Simulation summary

## BaAgGaF<sub>6</sub> (space group P312, No. 149)
r2SCAN meta-GGA results
largest electrons' part of the Pockels coefficient: 0.09 pm/V